Simulation summary

## Sn6AsTe3S2 in C2/m, #12, Ga_{Sn} (site 1 of 2), 1 in 18
HSE06 results
remark: doubtful: it includes the strain energy of another functional's geometry
substitutional energy: 0.27 eV

## Nb3TaS8 in R-3m, #166
r2SCAN+rVV10 results
second-order elastic constant C11: 162 GPa
second-order elastic constant C12: 40.6 GPa
second-order elastic constant C13: 10.5 GPa
second-order elastic constant C33: 49.5 GPa
second-order elastic constant C44: 7.7 GPa
second-order elastic constant C14: 0.1 GPa

## GaAu8 in Immm, #71
r2SCAN results
ħω_p (intraband, unscreened): 7.10 eV
lowest of the three principal unscreened plasma energies: 6.88 eV
−ε1/ε2 at 633 nm: 2.3
fraction of incident sunlight absorbed by an opaque specimen: 22 %
T_vis of a 10 nm film: 48 %
hyperbolic window width: 0.00 eV

## VMgO2 in R-3m, #166
r2SCAN results
atomic volume: 9.5 Å3/atom